{"compound": "P3̄m1 Ag₂F(101̄0)/P4̄m2 InGaP₂(100) [zincblende (110)] interface", "method": "r2SCAN+rVV10 with HSE06 band edges", "remark": "this method failed a lab check: a barrier's change between two metals on one substrate", "Schottky barrier to the conduction band [eV]": 1.21, "Schottky barrier to the valence band [eV]": 0.568}